| compound | symmetry | theory | remark | result |
|---|---|---|---|---|
| trigonal AlInNSb | P3m1 | DFT-PBE | - | conventional cell volume (4 atoms) 90.64 Å³; volume per atom 22.66 Å³ |
| tetragonal Al4ScTi2 | I4/mmm | hybrid DFT (HSE06) | - | conventional cell volume 243.7 Å³; number of formula units Z 2 |
| orthorhombic NTiV2 | C2221 | DFT (r2SCAN) | - | conventional cell volume (16 atoms) 193.6 Å³ |
| Ag2ZnSiSe4 | I-4 | hybrid DFT (HSE06) | - | conventional cell volume 390.4 Å³; number of formula units Z 2 |
| SrNb2O6 | C2/m | MACE-MPA-0 (machine-learned potential) | - | conventional cell volume 274.9 Å³; number of atoms in the cell 18; volume per atom 15.27 Å³ |
| orthorhombic Fe10NdRe2 | Immm | DFT-PBE | - | conventional cell volume 348.1 Å³; number of atoms in the cell 26 |
| orthorhombic Se | Cmme | rVV10 | doubtful: it relaxed to a cell whose proportions differ from the given one's by over 8% | conventional cell volume (8 atoms) 239.7 Å³ |
| cubic AlBr6Cs2Na | Fm-3m | r²SCAN+U | - | conventional cell volume 1295 Å³; number of formula units Z 4; volume per atom 32.38 Å³ |
| rhombohedral ordered Sc0.5In0.5N | R-3m | DFT-PBEsol | - | conventional cell volume (hexagonal axes, 12 atoms) 142.1 Å³ |
| tetragonal La2Mg2Pd | I4/mmm | HSEsol | - | conventional cell volume 266.8 Å³; number of formula units Z 2; volume per atom 26.68 Å³ |
| NbCoGe | P63mc | DFT-PBEsol | - | conventional cell volume (Z = 2) 85.23 Å³ |
| orthorhombic AlK2Li3Se4 | C222 | DFT (r2SCAN) | - | conventional cell volume 478.4 Å³; number of atoms in the cell 20 |